DFT results

Ti2CoRuPt2Al2 (C222) | HISS (remark: doubtful: the cell and its end members may not have kept one structure) | alloy formation enthalpy from the I$\bar{4}$m2 parent compounds TiCoPtAl and TiRuPtAl -147.9 meV per atom